Simulation summary

With HSE06 + SOC, we obtain for electron transport in CuLaOTe (space group P4/nmm) a Seebeck coefficient (1e+18 cm⁻³ doping, 900 K) of -700 uV/K, a Seebeck coefficient (1e+19 cm⁻³ doping, 900 K) of -503 uV/K, a Seebeck coefficient (1e+20 cm⁻³ doping, 900 K) of -318 uV/K and a Seebeck coefficient (1e+21 cm⁻³ doping, 900 K) of -158 uV/K.

Calculations on Sr4ZnCdPb4O2S12 (space group P-4) with HSE12s yield an effective mass of electrons of 0.24 m0.